DFT results

DFT-r2SCAN run on TaRhCu2 (space group I-4m2) finished: volume of the conventional unit cell (8 atoms) = 108.4 Å³
DFT-r2SCAN run on CsNa2H2F (space group Immm, #71) finished: cell volume V (12 atoms) = 223.1 Å³